DFT results

formula & space group & functional & result \\
\hline
NaNiBO$_3$ & No. 15 & r²SCAN+U & unit cell volume (24 atoms) 234.2 Å³ \\
In7AlN8 & Cm & MACE-MPA-0+D3(BJ) (machine-learned potential) & volume of the unit cell (32 atoms) 479.7 Å³ \\